monoclinic Ag2CdSe2SiTe2 (No. 5) was studied in HSE06, where its mean distance from Ag to its 4 nearest neighbours equals 2.728 Å.